{"compound": "BaCaPd4Sn2", "space_group": "P-6m2", "method": "r2SCAN", "resistivity times mean free path along worst axis [×10⁻¹⁶ Ω m²]": 68.8}
{"compound": "GaIr3La2", "space_group": "R-3m", "method": "r2SCAN", "resistivity times mean free path along worst axis [×10⁻¹⁶ Ω m²]": 21.5}
{"compound": "BaIn2PtSn", "space_group": "I4mm", "method": "r2SCAN", "resistivity times mean free path along worst axis [×10⁻¹⁶ Ω m²]": 19.0}
{"compound": "MnPd5Sb", "space_group": "P4/mmm", "method": "r2SCAN", "resistivity times mean free path along worst axis [×10⁻¹⁶ Ω m²]": 19.0, "spin polarisation of current [%]": 43}
{"compound": "Al4Ge2LaRh", "space_group": "P4/mmm", "method": "r2SCAN", "resistivity times mean free path along worst axis [×10⁻¹⁶ Ω m²]": 38.1}
{"compound": "Ta2FeSi2", "space_group": "C2/m", "method": "r2SCAN", "resistivity times mean free path along worst axis [×10⁻¹⁶ Ω m²]": 37.6}
{"compound": "Ba2Mg4AgIn3", "space_group": "P-4m2", "method": "r2SCAN", "resistivity times mean free path along worst axis [×10⁻¹⁶ Ω m²]": 41.9}
{"compound": "La3Mg4Pt4", "space_group": "Immm", "method": "r2SCAN", "resistivity times mean free path along worst axis [×10⁻¹⁶ Ω m²]": 26.3}
{"compound": "Pt2VW", "space_group": "Cmmm", "method": "r2SCAN", "resistivity times mean free path along worst axis [×10⁻¹⁶ Ω m²]": 14.8}
{"compound": "Fe2Pd8Zr", "space_group": "C2/m", "method": "r2SCAN", "resistivity times mean free path along worst axis [×10⁻¹⁶ Ω m²]": 23.9, "spin polarisation of current [%]": 29}
{"compound": "Pt9SrY2", "space_group": "R-3m", "method": "r2SCAN", "resistivity times mean free path along worst axis [×10⁻¹⁶ Ω m²]": 21.8}
{"compound": "CuPd14Sc", "space_group": "P4/mmm", "method": "r2SCAN", "resistivity times mean free path along worst axis [×10⁻¹⁶ Ω m²]": 10.4}